Ba2SiSe4 (space group Pnma) was studied in r2SCAN+rVV10, where its hole self-trapping energy equals 0.22 eV and its STH level depth equals 1.31 eV.